Computed values

S in P21/c (under an applied pressure of 4 GPa) was studied in r2SCAN+D3(BJ) (remark: doubtful), where its electron effective mass equals 1.11 m_e.
CuFeI2Cl2 in C2 was studied in r2SCAN+U+rVV10, where its electron effective mass equals 8.00 m_e.
alpha-NaFeO2-type KCeS2 was studied in r2SCAN+rVV10, where its electron effective mass equals 2.90 m_e.
Within DFT (r2SCAN), In5AlP6 in Pm is found to have an electron effective mass of 0.11 m_e.